ordered K1.25Li0.75O (P-43m, No. 215)
functional: DFT (PBEsol)
cell volume (12 atoms): 208.3 Å³

Fe2GeMn3Si2 (Cmcm, No. 63)
functional: DFT (r2SCAN)
cell volume: 403.5 Å³
number of formula units Z: 4
volume per atom: 12.61 Å³

CoRhRu (P3m1, No. 156)
functional: DFT (PBEsol)
cell volume (Z = 1): 37.56 Å³
volume per atom: 12.52 Å³

NiSiTa (F-43m, No. 216)
functional: DFT (r2SCAN)
cell volume: 178.6 Å³
number of atoms in the cell: 12
volume per atom: 14.88 Å³

caesium lead bromide (I4/mcm, No. 140)
functional: PET-OMat-S (machine-learned potential)
cell volume: 840.8 Å³
number of atoms in the cell: 20

Cd3Hg2S4Se (R3m, No. 160)
functional: DFT (PBEsol)
cell volume (hexagonal axes): 768.6 Å³
number of formula units Z: 3

Co11LiO17 (R3m, No. 160)
functional: PBE+U
cell volume (hexagonal axes): 984.0 Å³
number of formula units Z: 3

Mg2Zn3S4Te (R3m)
functional: DFT (LDA)
cell volume (hexagonal axes): 647.5 Å³
number of formula units Z: 3
volume per atom: 21.58 Å³